Simulation summary

According to r²SCAN+U, CuZnCoF6 (C2/c) (at 300 K) has a lattice thermal conductivity (a) of 4.1 W/(m K), a lattice thermal conductivity (b) of 3.1 W/(m K) and a lattice thermal conductivity (c) of 2.7 W/(m K).

At the r²SCAN+rVV10 level, orthorhombic FeS (Cmme) (T/K = 600) shows a lattice thermal conductivity of 5.9 W/(m K), an isotopically pure lattice thermal conductivity of 5.9 W/(m K), a lattice thermal conductivity in 100 nm grains of 4.3 W/(m K), a lattice thermal diffusivity of 2.7 mm²/s, an isochoric heat capacity of 2.19 MJ/(m³ K) and a heat capacity weighted anharmonic linewidth percent of frequency of 2.2.

According to r²SCAN+rVV10, tetragonal BaSi2As2 (P42mc) (T/K = 300) has a lattice thermal conductivity (a) of 2.7 W/(m K), a lattice thermal conductivity (b) of 2.7 W/(m K) and a lattice thermal conductivity (c) of 2.6 W/(m K).

At the r²SCAN+rVV10 level, rhombohedral Sr4Se3S (R-3m) (T/K = 300) shows a lattice thermal conductivity of 8.8 W/(m K), an isotopically pure lattice thermal conductivity of 9.1 W/(m K), a lattice thermal conductivity in 100 nm grains of 5.9 W/(m K), a lattice thermal diffusivity of 6.5 mm²/s, an isochoric heat capacity of 1.35 MJ/(m³ K) and a heat capacity weighted anharmonic linewidth percent of frequency of 0.80.

According to r2SCAN, monoclinic SrB2O4 (P21/c) (T/K = 600) has a lattice thermal conductivity of 4.4 W/(m K), an isotopically pure lattice thermal conductivity of 4.4 W/(m K), a lattice thermal conductivity in 100 nm grains of 3.7 W/(m K), a lattice thermal diffusivity of 1.3 mm²/s, an isochoric heat capacity of 3.40 MJ/(m³ K) and a heat capacity weighted anharmonic linewidth percent of frequency of 2.3.

At the r2SCAN level, Ca2ScOsO6 (P21/c) (at 600 K) shows a lattice thermal conductivity of 3.4 W/(m K), an isotopically pure lattice thermal conductivity of 3.4 W/(m K), a lattice thermal conductivity in 100 nm grains of 2.8 W/(m K), a lattice thermal diffusivity of 1.1 mm²/s, an isochoric heat capacity of 3.24 MJ/(m³ K) and a heat capacity weighted anharmonic linewidth percent of frequency of 4.3.

According to r2SCAN, monoclinic YSb3O9 (P21/m) (T/K = 300) has a lattice thermal conductivity of 13 W/(m K), an isotopically pure lattice thermal conductivity of 13 W/(m K), a lattice thermal conductivity in 100 nm grains of 7.4 W/(m K), a lattice thermal diffusivity of 5.2 mm²/s, an isochoric heat capacity of 2.49 MJ/(m³ K) and a heat capacity weighted anharmonic linewidth percent of frequency of 1.1.

At the r2SCAN level, hexagonal AgAuIn2O4 (P-6m2) (T/K = 600) shows a lattice thermal conductivity of 8.8 W/(m K), an isotopically pure lattice thermal conductivity of 8.8 W/(m K), a lattice thermal conductivity in 100 nm grains of 5.5 W/(m K), a lattice thermal diffusivity of 3.3 mm²/s, an isochoric heat capacity of 2.66 MJ/(m³ K) and a heat capacity weighted anharmonic linewidth percent of frequency of 4.5.

According to r²SCAN+rVV10, BaGeS2 (P21/c) (at 600 K) has a lattice thermal conductivity of 0.55 W/(m K), an isotopically pure lattice thermal conductivity of 0.55 W/(m K), a lattice thermal conductivity in 100 nm grains of 0.52 W/(m K), a lattice thermal diffusivity of 0.36 mm²/s, an isochoric heat capacity of 1.52 MJ/(m³ K) and a heat capacity weighted anharmonic linewidth percent of frequency of 7.5.

According to r2SCAN, orthorhombic Cs2LiAsO4 (Cmc21) (T/K = 300) has a lattice thermal conductivity (a) of 1.4 W/(m K), a lattice thermal conductivity (b) of 0.66 W/(m K) and a lattice thermal conductivity (c) of 0.93 W/(m K).

According to r2SCAN, monoclinic NaSi (C2/c) (T/K = 300) has a lattice thermal conductivity of 0.72 W/(m K), an isotopically pure lattice thermal conductivity of 0.72 W/(m K), a lattice thermal conductivity in 100 nm grains of 0.68 W/(m K), a lattice thermal diffusivity of 0.45 mm²/s, an isochoric heat capacity of 1.60 MJ/(m³ K) and a heat capacity weighted anharmonic linewidth percent of frequency of 8.0.

According to r2SCAN, orthorhombic Sr2CaAlO4F (Fmmm) (T/K = 300) has a lattice thermal conductivity (a) of 2.3 W/(m K), a lattice thermal conductivity (b) of 2.4 W/(m K) and a lattice thermal conductivity (c) of 2.3 W/(m K).

At the r2SCAN level, monoclinic Gd5O4(SeO3)2Br3 (C2/m) (T/K = 300) shows a lattice thermal conductivity of 0.98 W/(m K), an isotopically pure lattice thermal conductivity of 0.98 W/(m K), a lattice thermal conductivity in 100 nm grains of 0.90 W/(m K), a lattice thermal diffusivity of 0.49 mm²/s, an isochoric heat capacity of 1.99 MJ/(m³ K) and a heat capacity weighted anharmonic linewidth percent of frequency of 6.7.

According to r2SCAN, tetragonal Mg2ZnN2 (I4/mmm) (T/K = 600) has a lattice thermal conductivity (a) of 7.6 W/(m K), a lattice thermal conductivity (b) of 7.6 W/(m K) and a lattice thermal conductivity (c) of 9.8 W/(m K).

At the r2SCAN level, tetragonal CaCoN (P42/mmc) (T/K = 300) shows a lattice thermal conductivity of 22 W/(m K), an isotopically pure lattice thermal conductivity of 22 W/(m K), a lattice thermal conductivity in 100 nm grains of 16 W/(m K), a lattice thermal diffusivity of 9.7 mm²/s, an isochoric heat capacity of 2.27 MJ/(m³ K) and a heat capacity weighted anharmonic linewidth percent of frequency of 1.0.

At the r²SCAN+U level, BiCrSbO6 (P42nm) (at 300 K) shows a lattice thermal conductivity (a) of 8.9 W/(m K), a lattice thermal conductivity (b) of 8.9 W/(m K) and a lattice thermal conductivity (c) of 8.2 W/(m K).

According to r2SCAN, CaAgAs (Pnma) (at 300 K) has a lattice thermal conductivity (a) of 1.3 W/(m K), a lattice thermal conductivity (b) of 1.5 W/(m K) and a lattice thermal conductivity (c) of 1.1 W/(m K).

At the r2SCAN level, orthorhombic K2TiO3 (Cmcm) (T/K = 300) shows a lattice thermal conductivity of 2.5 W/(m K), an isotopically pure lattice thermal conductivity of 2.5 W/(m K), a lattice thermal conductivity in 100 nm grains of 2.3 W/(m K), a lattice thermal diffusivity of 1.2 mm²/s, an isochoric heat capacity of 2.13 MJ/(m³ K) and a heat capacity weighted anharmonic linewidth percent of frequency of 6.9.

According to r2SCAN, Na2NpPuN4 (P2/m) (at 300 K) has a lattice thermal conductivity (a) of 3.2 W/(m K), a lattice thermal conductivity (b) of 8.7 W/(m K) and a lattice thermal conductivity (c) of 7.3 W/(m K).

According to r2SCAN, orthorhombic Ca2ScAlS5 (Cmc21) (T/K = 600) has a lattice thermal conductivity of 1.2 W/(m K), an isotopically pure lattice thermal conductivity of 1.2 W/(m K), a lattice thermal conductivity in 100 nm grains of 1.1 W/(m K), a lattice thermal diffusivity of 0.61 mm²/s, an isochoric heat capacity of 1.91 MJ/(m³ K) and a heat capacity weighted anharmonic linewidth percent of frequency of 4.9.

According to r²SCAN+rVV10, BiCrSe3 (P21/m) (at 600 K) has a lattice thermal conductivity of 2.2 W/(m K), an isotopically pure lattice thermal conductivity of 2.2 W/(m K), a lattice thermal conductivity in 100 nm grains of 1.4 W/(m K), a lattice thermal diffusivity of 1.3 mm²/s, an isochoric heat capacity of 1.64 MJ/(m³ K) and a heat capacity weighted anharmonic linewidth percent of frequency of 2.6.

At the r2SCAN level, double perovskite Ca2AlNbO6 (T/K = 300) shows a lattice thermal conductivity of 6.6 W/(m K), an isotopically pure lattice thermal conductivity of 6.7 W/(m K), a lattice thermal conductivity in 100 nm grains of 4.8 W/(m K), a lattice thermal diffusivity of 2.3 mm²/s, an isochoric heat capacity of 2.83 MJ/(m³ K) and a heat capacity weighted anharmonic linewidth percent of frequency of 1.9.

At the r²SCAN+rVV10 level, monoclinic In2TeSe2 (C2/m) (T/K = 300) shows a lattice thermal conductivity (a) of 0.34 W/(m K), a lattice thermal conductivity (b) of 2.6 W/(m K) and a lattice thermal conductivity (c) of 0.85 W/(m K).

At the r²SCAN+rVV10 level, monoclinic MnAsSe4 (C2/m) (T/K = 300) (remark: metallic, and in good metals electrons carry most of the heat; the lattice part leaves out scattering by electrons, so may be too high) shows a lattice thermal conductivity (a) of 1.8 W/(m K), a lattice thermal conductivity (b) of 14 W/(m K) and a lattice thermal conductivity (c) of 14 W/(m K).

In experiments on Fe2O3 (R-3c), the thermal conductivity is 11.3 W/(m K) (haematite, polycrystal, 298 K). At the r²SCAN+U level, α-Fe2O3 (T/K = 300) shows a lattice thermal conductivity of 14 W/(m K), an isotopically pure lattice thermal conductivity of 14 W/(m K), a lattice thermal conductivity in 100 nm grains of 8.4 W/(m K), a lattice thermal diffusivity of 4.6 mm²/s, an isochoric heat capacity of 3.14 MJ/(m³ K) and a heat capacity weighted anharmonic linewidth percent of frequency of 1.8.

At the r2SCAN level, tetragonal Ca2OTe (P4/nmm) (T/K = 300) shows a lattice thermal conductivity (a) of 5.6 W/(m K), a lattice thermal conductivity (b) of 5.6 W/(m K) and a lattice thermal conductivity (c) of 4.2 W/(m K).

At the r²SCAN+rVV10 level, ZnInAsTe (R3m) (at 600 K) shows a lattice thermal conductivity (a) of 5.7 W/(m K), a lattice thermal conductivity (b) of 5.7 W/(m K) and a lattice thermal conductivity (c) of 4.6 W/(m K).

At the r²SCAN+U level, trigonal BaMgVF6 (P-31c) (T/K = 300) shows a lattice thermal conductivity (a) of 2.1 W/(m K), a lattice thermal conductivity (b) of 2.1 W/(m K) and a lattice thermal conductivity (c) of 1.7 W/(m K).

At the r2SCAN level, hexagonal NiSe (T/K = 300) shows a lattice thermal conductivity of 5.5 W/(m K), an isotopically pure lattice thermal conductivity of 5.7 W/(m K), a lattice thermal conductivity in 100 nm grains of 4.6 W/(m K), a lattice thermal diffusivity of 2.2 mm²/s, an isochoric heat capacity of 2.45 MJ/(m³ K) and a heat capacity weighted anharmonic linewidth percent of frequency of 1.9.

At the r2SCAN level, monoclinic Ca2YbRuO6 (P21/c) (T/K = 600) shows a lattice thermal conductivity of 2.1 W/(m K), an isotopically pure lattice thermal conductivity of 2.1 W/(m K), a lattice thermal conductivity in 100 nm grains of 1.8 W/(m K), a lattice thermal diffusivity of 0.68 mm²/s, an isochoric heat capacity of 3.12 MJ/(m³ K) and a heat capacity weighted anharmonic linewidth percent of frequency of 5.3.

At the r²SCAN+U level, BaMn3(PO4)3 (Imma) (at 600 K) shows a lattice thermal conductivity of 1.8 W/(m K), an isotopically pure lattice thermal conductivity of 1.8 W/(m K), a lattice thermal conductivity in 100 nm grains of 1.6 W/(m K), a lattice thermal diffusivity of 0.64 mm²/s, an isochoric heat capacity of 2.83 MJ/(m³ K) and a heat capacity weighted anharmonic linewidth percent of frequency of 4.1.

At the r2SCAN level, tetragonal MgZrN2 (I41/amd) (T/K = 300) shows a lattice thermal conductivity of 12 W/(m K), an isotopically pure lattice thermal conductivity of 12 W/(m K), a lattice thermal conductivity in 100 nm grains of 6.3 W/(m K), a lattice thermal diffusivity of 4.4 mm²/s, an isochoric heat capacity of 2.77 MJ/(m³ K) and a heat capacity weighted anharmonic linewidth percent of frequency of 1.8.